Calculated properties

| crystal | symmetry | method | shear modulus [GPa] | Young's modulus [GPa] | Poisson ratio | density [g/cm³] | hydrostatic bulk modulus [GPa] | universal anisotropy index |
|---|---|---|---|---|---|---|---|---|
| Sr4MgSb3O12 | No. 229 | r2SCAN meta-GGA | 90.0 | 223 | 0.24 | 5.83 | 144 | 0.02 |